Simulation summary

Crystal	Symmetry	Theory	Result
trigonal yttrium oxysulphide	-	SevenNet-0 (machine-learned potential)	unit cell volume (5 atoms) 83.94 Å³
triclinic Ga$_2$CdS$_2$Se$_2$	P1	PET-OMat-S (machine-learned potential)	unit cell volume (Z = 1) 177.6 Å³
NiAs-type PtBi	P63/mmc	r²SCAN	volume of the conventional unit cell 92.04 Å³; number of formula units Z 2
rhombohedral InCdPTe	R3m	r²SCAN	cell volume (hexagonal axes) 360.2 Å³; number of formula units Z 3
orthorhombic Al$_2$AuSc	Cmcm	r²SCAN	cell volume 288.5 Å³; number of formula units Z 4
AlB2-type chromium diboride	-	AM05	volume of the unit cell 21.88 Å³; number of formula units Z 1; volume per atom 7.293 Å³
monoclinic V$_5$Ti	P2/m	PBEsol	unit-cell volume (6 atoms) 81.05 Å³
rhombohedral PtPdCo	R3m	r²SCAN	unit cell volume (hexagonal axes, 9 atoms) 126.4 Å³
ordered cubic perovskite lead indium niobate	-	PET-OMat-S (machine-learned potential)	cell volume V (Z = 4) 572.9 Å³
NiBiAs	Pmn21	r²SCAN	cell volume 119.3 Å³; number of formula units Z 2
cubic Laves phase Co$_2$Zr	-	PBE+D3	unit-cell volume 317.5 Å³; number of atoms in the cell 24
rhombohedral Pd$_2$Mo$_3$V$_3$	R32	r²SCAN	unit cell volume (hexagonal axes, 24 atoms) 349.0 Å³
monoclinic KCs$_2$HSe$_2$O$_8$	C2/m	HSE06	unit-cell volume (Z = 2) 537.0 Å³; volume per atom 19.18 Å³
monoclinic BiSbIBr	C2/m	r²SCAN+rVV10	unit cell volume (16 atoms) 596.3 Å³
trigonal CdZn$_3$At$_8$	P$\bar{3}$m1	r²SCAN+D3(BJ)	cell volume 432.1 Å³; number of formula units Z 1; volume per atom 36.00 Å³
cubic BiCdNa	F$\bar{4}$3m	r²SCAN+rVV10	cell volume V 339.4 Å³; number of atoms in the cell 12
orthorhombic AlBP$_2$	Pmn2$_1$	PBEsol	unit cell volume 124.2 Å³; number of atoms in the cell 8; volume per atom 15.52 Å³
PtCu2Sn4	R-3m	r²SCAN	cell volume (hexagonal axes) 429.4 Å³; number of formula units Z 3; volume per atom 20.45 Å³
tetragonal ordered Mg$_{0.2}$Cd$_{0.8}$S	I$\bar{4}$	r²SCAN+rVV10	cell volume V 489.6 Å³; number of atoms in the cell 20
HfCuSn	P4/nmm	optPBE-vdW	unit cell volume 114.9 Å³; number of formula units Z 2
Ga3AlP2As2	Pm	PBE	unit-cell volume 177.7 Å³; number of formula units Z 1
orthorhombic YBO$_2$Se	Cmc2$_1$	HSE06	volume of the conventional unit cell (20 atoms) 389.6 Å³; volume per atom 19.48 Å³
orthorhombic PbRhHf	Pnma	r²SCAN	unit-cell volume 242.5 Å³; number of atoms in the cell 12
tetragonal Bi$_2$Ca$_5$O$_2$	P4/mmm	WC	volume of the conventional unit cell (9 atoms) 213.0 Å³
orthorhombic Ti$_2$MoHfN$_4$	Pmmm	PET-MAD-S 1.6 (machine-learned potential)	conventional cell volume (8 atoms) 81.95 Å³
PbHg4S5	Imm2	PET-OMat-S (machine-learned potential)	unit cell volume 573.1 Å³; number of atoms in the cell 20
orthorhombic AlC$_3$N$_5$	Pmmn	r²SCAN+rVV10	unit cell volume (18 atoms) 177.7 Å³
monoclinic Ni$_6$PdFe$_2$	C2/m	r²SCAN	conventional cell volume (Z = 2) 204.5 Å³
NaLiV2Se4	C2/m	MACE-MPA-0 (machine-learned potential)	unit-cell volume 309.7 Å³; number of atoms in the cell 16
Na2PbUTe4	P2/m	r²SCAN+rVV10	conventional cell volume 261.4 Å³; number of atoms in the cell 8; volume per atom 32.67 Å³
tetragonal Nb$_3$W	P4/mmm	PBE	volume of the unit cell 69.87 Å³; number of formula units Z 1
HfRhCuZn	I-4m2	r²SCAN	conventional cell volume (8 atoms) 118.4 Å³